First-principles data

According to r²SCAN+U, trigonal TlNiPuF$_{6}$ (P$\bar{3}$1c) has an E above hull of 139 meV per atom and a volumetric mass density of 6.14 g/cc.